DFT results

Task: estimate the r2SCAN+rVV10 result for KNa₂BP₂ in No. 12.
Answer: net magnetic moment 0.00 μB/formula unit

Task: estimate the r²SCAN result for ScZrTiOs₃ in No. 99.
Answer: total magnetic moment 0.00 μB/formula unit

Task: estimate the r²SCAN result for Mg₂Sn₇As₂Te₈ in No. 166.
Answer: magnetic moment per formula unit 0.00 μB

Q: What does r2SCAN+rVV10 give for LuVBi₂ in No. 129 (remark: the magnetic order is undecided)?
A: The magnetic moment is 0.00 μB/formula unit.

Task: estimate the TASK result for D022 Mn3Ga in I4/mmm (remark: not the ground state).
Answer: magnetic moment 9.96 μB per formula unit

Task: estimate the r²SCAN result for ThSbTe in P4/nmm.
Answer: net magnetic moment 0.00 μB per formula unit

Task: estimate the r2SCAN+rVV10 result for CsPaTe₃ in No. 194.
Answer: total spin moment 0.00 μB/formula unit

Q: What does r²SCAN give for Sc₃TiS₄ in No. 221?
A: The total spin moment is 0.00 μB per formula unit.

Q: What does PBE0 give for Cs₂PbZnF₆ in No. 164?
A: The total magnetic moment is 0.00 μB per formula unit.

Q: What does r2SCAN+U give for La₁₆Ti₁₁ReO₄₈ in No. 148?
A: The magnetic moment per formula unit is 0.00 μB.

Q: What does r²SCAN give for KPdF₄ in No. 63?
A: The total magnetic moment is 0.00 μB per formula unit.

Q: What does r²SCAN give for FePtP₆ in No. 201?
A: The M_tot per f.u. is 0.00 μB.

Task: estimate the r2SCANh result for cubic GeTe.
Answer: net moment 0.00 μB/formula unit

Task: estimate the r2SCAN+U+rVV10 result for Cu2MgO3 in Pmmn.
Answer: total magnetic moment per formula unit 0.00 μB

Q: What does r²SCAN give for Ba₂CuF₆ in No. 64?
A: The total spin moment per formula unit is 1.00 μB.

Task: estimate the r²SCAN result for CsCl-type LaIn.
Answer: magnetic moment per formula unit 0.00 μB

Q: What does r²SCAN give for LaYMgHfO₆ in No. 4?
A: The total magnetic moment is 0.00 μB per formula unit.

Q: What does r2SCAN+rVV10 give for Cs3Y7Se12 in Pnnm?
A: The net magnetic moment is 0.00 μB per formula unit.

Q: What does r²SCAN give for KPt2Se3 in P-3m1?
A: The net moment is 0.00 μB/formula unit.

Q: What does r2SCAN+rVV10 give for InAsTe₂ in No. 160?
A: The total magnetic moment per formula unit is 0.00 μB.

Task: estimate the r2SCAN+rVV10 result for Ba₂ZnAs₂ in No. 72.
Answer: magnetic moment per formula unit 0.00 μB

Task: estimate the HSE result for Ni₃GaSb in No. 62.
Answer: magnetic moment 0.97 μB/formula unit

Q: What does GGA-PBEsol give for Ru₈Ag in No. 139 (remark: another spin order may be lower)?
A: The magnetic moment per formula unit is 2.90 μB.

Task: estimate the r²SCAN result for SrMnPoO₆ in No. 149.
Answer: magnetic moment 0.00 μB/formula unit

Q: What does GGA-PBE give for PdPtAu₂Zn₄ in No. 123?
A: The net moment per formula unit is 0.00 μB.

Q: What does PBEsol+SOC give for NdFe2Si2 in I4/mmm?
A: The total magnetic moment is 2.73 μB per formula unit.

Q: What does r²SCAN give for La₈Co₂Rh₃ in No. 12?
A: The total magnetic moment is 0.00 μB per formula unit.

Q: What does HSE give for ZnInS₂Cl in No. 82?
A: The magnetic moment is 0.00 μB/formula unit.

Q: What does r²SCAN give for CsY₂InSe₄ in No. 6?
A: The net magnetic moment is 0.00 μB/formula unit.

Task: estimate the HSE result for Pr₂CoTiO₆ in No. 225 (remark: doubtful: the run may have ended in a false, metastable or unconverged electronic or spin state; another spin order may be lower).
Answer: magnetic moment 5.0 μB per formula unit

Task: estimate the r²SCAN result for Sn₄Po₃Te in No. 221.
Answer: magnetic moment 0.00 μB per formula unit

Task: estimate the r²SCAN result for Mg₅Ni₂Fe₅O₇ in No. 123 (remark: the magnetic order is undecided).
Answer: M_tot per f.u. 17.69 μB